DFT results

Q: What does DFT-LDA give for 2H-WTe$_2$?
A: The volume of the conventional unit cell is 145.7 Å³ and the number of atoms in the cell is 6.

Task: estimate the rev-vdW-DF2 result for monoclinic FeOCl in No. 13.
Answer: volume of the conventional unit cell (6 atoms) 95.56 Å³